DFT results

[PET-OMat-S (machine-learned potential)] Cd2Zn5S5Se2 [R3m]: unit cell volume (hexagonal axes) = 957.8 Å³, number of atoms in the cell = 42, volume per atom = 22.81 Å³
[LDA] Ge2Bi2STe4 [R3m]: cell volume V (hexagonal axes, 27 atoms) = 769.6 Å³